Q: What does r2SCAN+SOC give for valence-band holes in ilmenite-type zinc metastannate (R-3)?
A: The S (900 K, doping 1e+18 cm⁻³) is 900 uV/K, the S (900 K, doping 1e+19 cm⁻³) is 701 uV/K, the S (900 K, doping 1e+20 cm⁻³) is 503 uV/K and the S (900 K, doping 1e+21 cm⁻³) is 305 uV/K.

Task: estimate the HSE06+SOC result for electron transport in C2 Cs2 Pd1 (P-3m1).
Answer: S (900 K, doping 1e+18 cm⁻³) -730 uV/K, S (900 K, doping 1e+19 cm⁻³) -532 uV/K, S (900 K, doping 1e+20 cm⁻³) -335 uV/K and S (900 K, doping 1e+21 cm⁻³) -150 uV/K

Task: estimate the r2SCAN+SOC result for valence-band holes in Ca1 Nb2 O11 P2 (C2/c) (remark: The holes are so heavy that they may hop rather than move in bands, which the calculation assumes).
Answer: S (900 K, doping 1e+18 cm⁻³) 820 uV/K, S (900 K, doping 1e+19 cm⁻³) 622 uV/K, S (900 K, doping 1e+20 cm⁻³) 424 uV/K and S (900 K, doping 1e+21 cm⁻³) 233 uV/K

Q: What does r2SCAN+SOC give for electrons in Cd2Os(CN)6 (P-31m)?
A: The S (900 K, doping 1e+18 cm⁻³) is -656 uV/K, the S (900 K, doping 1e+19 cm⁻³) is -460 uV/K, the S (900 K, doping 1e+20 cm⁻³) is -276 uV/K and the S (900 K, doping 1e+21 cm⁻³) is -139 uV/K.

Q: What does r2SCAN+SOC give for valence-band holes in Li3 O6 Sb1 Zn2 (C2/m)?
A: The S (900 K, doping 1e+18 cm⁻³) is 888 uV/K, the S (900 K, doping 1e+19 cm⁻³) is 690 uV/K, the S (900 K, doping 1e+20 cm⁻³) is 492 uV/K and the S (900 K, doping 1e+21 cm⁻³) is 296 uV/K.

Task: estimate the r2SCAN+SOC result for electron transport in silver zinc tin sulfide (I-42m) (remark: The undoped crystal's own electrons and holes change the coefficient by 10 μV/K or more up to 10¹⁸ per cm³ at 900 K, and the second set's often at heavier doping and lower temperature too. Those values hang on the gap, and on giving electrons and holes the same relaxation time. r2SCAN usually makes a gap too narrow. HSE06 gives these bands a gap of 1.34 eV).
Answer: S (900 K, doping 1e+18 cm⁻³) -317 uV/K, S (900 K, doping 1e+19 cm⁻³) -224 uV/K and S (900 K, doping 1e+20 cm⁻³) -93 uV/K

Task: estimate the r2SCAN+SOC result for electron transport in S3 Sr2 Zn1 (Pnma).
Answer: S (900 K, doping 1e+18 cm⁻³) -567 uV/K, S (900 K, doping 1e+19 cm⁻³) -370 uV/K, S (900 K, doping 1e+20 cm⁻³) -187 uV/K and S (900 K, doping 1e+21 cm⁻³) -73 uV/K

Task: estimate the HSE06+SOC result for electron transport in As1 Rh1 Te1 (P213).
Answer: S (900 K, doping 1e+18 cm⁻³) -65 uV/K, S (900 K, doping 1e+19 cm⁻³) -560 uV/K, S (900 K, doping 1e+20 cm⁻³) -386 uV/K and S (900 K, doping 1e+21 cm⁻³) -192 uV/K

Q: What does r2SCAN+SOC give for electrons in Ag2HgSI2 (Cmc21)?
A: The S (900 K, doping 1e+18 cm⁻³) is -474 uV/K, the S (900 K, doping 1e+19 cm⁻³) is -280 uV/K and the S (900 K, doping 1e+20 cm⁻³) is -113 uV/K.

Task: estimate the r2SCAN+SOC result for valence-band holes in orthorhombic sodium perchlorate (remark: The holes are so heavy that they may hop rather than move in bands, which the calculation assumes).
Answer: S (900 K, doping 1e+18 cm⁻³) 901 uV/K, S (900 K, doping 1e+19 cm⁻³) 703 uV/K, S (900 K, doping 1e+20 cm⁻³) 504 uV/K and S (900 K, doping 1e+21 cm⁻³) 306 uV/K

Task: estimate the r2SCAN+SOC result for holes in RbVO2(SO4)·3H2O (P21) (remark: The holes are so heavy that they may hop rather than move in bands, which the calculation assumes).
Answer: S (900 K, doping 1e+18 cm⁻³) 883 uV/K, S (900 K, doping 1e+19 cm⁻³) 684 uV/K, S (900 K, doping 1e+20 cm⁻³) 486 uV/K and S (900 K, doping 1e+21 cm⁻³) 287 uV/K

Task: estimate the HSE06+SOC result for electrons in B20 RhGe (P213).
Answer: S (900 K, doping 1e+18 cm⁻³) 32 uV/K, S (900 K, doping 1e+19 cm⁻³) 31 uV/K, S (900 K, doping 1e+20 cm⁻³) 25 uV/K and S (900 K, doping 1e+21 cm⁻³) -36 uV/K